compound; symmetry; theory; result
Sc2SeO; R-3m; HISS; "unit-cell volume (hexagonal axes) 181.6 Å³; number of atoms in the cell 12"
NaAs; P4/mmm; DFT-PBEsol; "unit-cell volume (2 atoms) 39.47 Å³; volume per atom 19.73 Å³"
Rb2NaTeH; P4/mmm; DFT-r2SCAN; "unit-cell volume 157.5 Å³; number of formula units Z 1"
In2AlF6; C2/m; PET-MAD-S 1.6 (machine-learned potential); unit-cell volume (Z = 2) 247.8 Å³
rock salt SnSe; Fm-3m; PW91; "unit-cell volume 227.8 Å³; number of atoms in the cell 8"
Ca2LaInO; P4/mmm; DFT (LDA); unit-cell volume (Z = 1) 114.4 Å³
Ti; Fm-3m; DFT-r2SCAN; unit-cell volume (4 atoms) 69.40 Å³
CoPt9Ga2; P4/mmm; DFT-r2SCAN; "unit-cell volume 177.6 Å³; number of atoms in the cell 12"
Fe2Be13B4; R-3m; DFT-r2SCAN; unit-cell volume (hexagonal axes, 57 atoms) 421.8 Å³
Ag32Pt(SO4)8Te7; R3; r2SCANh; "unit-cell volume (hexagonal axes, Z = 3) 3982 Å³; volume per atom 16.59 Å³"
K3PrDy2O6; C2/m; DFT-r2SCAN; unit-cell volume (24 atoms) 401.0 Å³
ZnIn3BiTe4; P1; DFT-PBEsol; "unit-cell volume 305.8 Å³; number of atoms in the cell 9; volume per atom 33.97 Å³"